Simulation summary

Formula	Symmetry	Case	Functional	Result
MgIrAuZn	Pmmm	-	r²SCAN	real relative permittivity (n² − k²) at 633 nm -2.4; dielectric loss factor ε″ at 633 nm wavelength 19
orthorhombic ZrGeTeSe3	No. 36	at a temperature of 300 K	r2SCAN+rVV10	lattice thermal conductivity along the a axis 9.9 W/m-K; lattice thermal conductivity κl in the b direction 1.1 W/m-K; lattice thermal conductivity along the c axis 3.3 W/m-K
Ag2AsS2	Pc	-	HSE	theoretical Eg 1.35 eV
monoclinic Pb4Hf3TiO12 (lead hafnium titanium oxide)	No. 6	-	r2SCANh	theoretical energy gap including spin-orbit interaction 3.67 eV; D_calc 9.60 g/cm^3; energy above the lowest-energy combination of other phases 24 meV per atom